Calculated properties

Au4LaCa2Ba in R-3m, no. 166 was studied in r2SCAN meta-GGA, where its reflectance dip wavelength equals 450 nm and its dip reflectivity R_dip equals 20 %.

Within HSE06 hybrid DFT, Hf7CeO16 in P1, no. 1 is found to have an optical dielectric constant of 4.59, a refractive index (RI) of 2.14, an optical anisotropy Δn of 0.045, a normal-incidence reflectance below the band gap of 0.132 and an electronic polarizability volume of 35.8 Å³ per formula unit.